crystal & space group & theory & distance to the next valence band [eV] \\
\hline
O6 Pt1 Sr1 Y2 & P21/c, no. 14 & DFT (r2SCAN) & 0.00 \\
Zn2InVO6 & C2/c & DFT (r2SCAN) & 0.00 \\
Ag3VS4 & Pmn21 & DFT (r2SCAN) & 0.44 \\
ThOs4As12 & Im-3 & DFT (r2SCAN) & 0.07 \\
Ga2Al2Sb2O9 & Pbam & DFT (r2SCAN) & 0.00 \\
Ca1 Ga4 O8 Sr1 & Imm2, no. 44 & DFT (r2SCAN) & 0.14 \\
Nd2Be2SiO7 & P-421m & DFT (r2SCAN) & 0.00 \\
Ba8Bi5F & I-4 & r2SCAN+rVV10 & 0.00 \\
Ga4 S1 Se3 & P63mc, no. 186 & r2SCAN+rVV10 & 0.31 \\
Na2LaSmS4 & P2/m & DFT (r2SCAN) & 0.00 \\
C3H5ClCu2N4S & C2/c & r2SCAN+rVV10 & 0.00 \\
K1 Po2 Y1 & R-3m, no. 166 & r2SCAN+rVV10 & 0.00 \\
Be3 Cl1 Li4 O12 P3 & P-43n, no. 218 & DFT (r2SCAN) & 0.00 \\
RbYHgO3 & P21/m & DFT (r2SCAN) & 0.01 \\
TlS3Cl & P-1 & r2SCAN+rVV10 & 0.10 \\
K1 Mo1 O6 P1 & Fddd, no. 70 & DFT (r2SCAN) & 0.00 \\
C18H18O4 & P-1, no. 2 & r2SCAN+rVV10 & 0.01 \\
SrCd2Br6·8H2O & P21212 & r2SCAN+rVV10 & 0.00 \\
H1 Li6 O5 P1 & F-43m, no. 216 & DFT (r2SCAN) & 1.70 \\
F1 P1 Si1 & R3m, no. 160 & r2SCAN+rVV10 & 0.00 \\
TiTa3O6 & R-3 & r2SCAN+U & 0.38 \\
LiAlSi2O6 & C2/c & DFT (r2SCAN) & 0.12 \\
Au1 Ga1 La2 Te5 & Cmc21, no. 36 & r2SCAN+rVV10 & 0.02 \\
Cl4 K1 Tl3 & Cmmm, no. 65 & r2SCAN+rVV10 & 1.23 \\
C24H20O10S2 & P-1, no. 2 & r2SCAN+rVV10 & 0.26 \\
Cd1 Li1 O4 P1 & Pnma, no. 62 & DFT (r2SCAN) & 0.00 \\
B1 Ba2 Br1 N2 & R-3m, no. 166 & r2SCAN+rVV10 & 0.02 \\
C6H10INO2 & P-1 & r2SCAN+rVV10 & 0.02 \\
As1 In1 S1 Se3 & P1, no. 1 & r2SCAN+rVV10 & 0.27 \\
Mg2(PO4)(OH) & Pnma & DFT (r2SCAN) & 0.00 \\
Ag2 Dy1 Tb1 Te4 & Cmm2, no. 35 & r2SCAN+rVV10 & 0.14 \\
C10H20O4 & P-1, no. 2 & r2SCAN+rVV10 & 0.01 \\